DFT results

We ran PBE0 on an indium-on-hafnium substitution next to a lanthanum-on-hafnium substitution in monoclinic HfO2 (remark: the host may rearrange around In_Hf–La_Hf(0)) and found that its metastable acceptor ionization energy (0/-1) is 1.73 eV.